First-principles data

Within r2SCAN, Pd₂US₄ (I4₁/a) is found to have a mean Bader charge (Pd) of 0.41 e, a mean Bader charge (U) of 2.16 e and a mean Bader charge (S) of -0.75 e.

Within r2SCAN+rVV10, BaAgSn2Se6 (C2/c) is found to have a mean Bader charge (Ag) of 0.41 e, a mean Bader charge (Ba) of 1.52 e, a mean Bader charge (Sn) of 1.30 e and a mean Bader charge (Se) of -0.75 e.

NaCe₂(PO₄)₃ (Cc) was studied in r2SCAN, where its mean Bader charge (Na) equals 0.92 e, its mean Bader charge (Ce) equals 2.55 e, its mean Bader charge (P) equals 3.87 e and its mean Bader charge (O) equals -1.47 e.

Within r2SCAN, Mg₅Pd₆In (Immm) is found to have a mean Bader charge (Mg) of 1.59 e, a mean Bader charge (Pd) of -1.39 e and a mean Bader charge (In) of 0.42 e.

Within r2SCAN+rVV10, C₁₀H₈CuN₂O₆PV (P1̄) is found to have a mean Bader charge (N) of -1.32 e, a mean Bader charge (H) of 0.12 e, a mean Bader charge (Cu) of 1.22 e, a mean Bader charge (V) of 2.24 e, a mean Bader charge (C) of 0.20 e and a mean Bader charge (P) of 3.88 e.

Within r2SCAN+U, BaMo₂(P₂O₇)₂ (C2/c) is found to have a mean Bader charge (Ba) of 1.72 e, a mean Bader charge (Mo) of 2.13 e, a mean Bader charge (P) of 3.88 e and a mean Bader charge (O) of -1.54 e.

MnNiP (P6̄2m) was studied in r2SCAN, where its mean Bader charge (Mn) equals 0.91 e, its mean Bader charge (Ni) equals -0.01 e and its mean Bader charge (P) equals -0.90 e.

Within r2SCAN, Cs₂Pb(NO₃)₂Cl₂ (I4₁/amd) is found to have a mean Bader charge (Cs) of 0.91 e, a mean Bader charge (Pb) of 1.41 e, a mean Bader charge (N) of 0.89 e, a mean Bader charge (Cl) of -0.73 e and a mean Bader charge (O) of -0.59 e.

pseudowollastonite-type BaGeO₃ (C2/c) was studied in r2SCAN, where its mean Bader charge (Ba) equals 1.65 e, its mean Bader charge (Ge) equals 2.41 e and its mean Bader charge (O) equals -1.36 e.

TlRu₂O₈ (C2/m) was studied in r2SCAN, where its mean Bader charge (Tl) equals 0.96 e, its mean Bader charge (Ru) equals 2.33 e and its mean Bader charge (O) equals -0.70 e.

Na3NbOF6 (P212121) was studied in r2SCAN, where its mean Bader charge (Na) equals 0.91 e, its mean Bader charge (Nb) equals 2.99 e, its mean Bader charge (O) equals -1.07 e and its mean Bader charge (F) equals -0.78 e.

Sr2CuZn4Si3 (P-4m2) was studied in r2SCAN, where its mean Bader charge (Sr) equals 1.36 e, its mean Bader charge (Cu) equals -0.28 e, its mean Bader charge (Zn) equals -0.04 e and its mean Bader charge (Si) equals -0.75 e.